First-principles data

According to r2SCAN+rVV10 with HSE06 band edges, O on As's site in Al2SbAs in I-42d (remark: further charges may be stable) has a zero-phonon line for hole capture in charge state 0 of 0.96 eV, a relaxation energy for hole capture in charge state 0 of 0.47 eV, a mean phonon energy E_ph for capture of a hole by the 0 charge state of 25 meV, a lower limit of the Huang-Rhys parameter for hole capture at q = 0 of 19.0, a classical barrier height E_b for nonradiative h⁺ capture at q = 0 of 0.13 eV and a PL peak position for radiative hole capture by the 0 charge state of 0.49 eV.